DFT results

Formula	Case	Functional	Average lattice thermal conductivity at 300 K (r2SCAN+rVV10) [W/mK]	Lattice thermal conductivity along the least conductive direction at 300 K (BTE, r2SCAN) [W/mK]	κ_ph anisotropy ratio (max/min, 300 K, r2SCAN-BTE)	Mean relative spectral width of the phonon modes at 300 K from Boltzmann transport theory at the r²SCAN level [%]	Relative coherence contribution to the lattice thermal conductivity at 300 K (BTE, r2SCAN) [%]
berlinite-type BPO4	temperature: 300	Boltzmann equation in r2SCAN+rVV10	16.0	11.69	2.12	0.96	2.96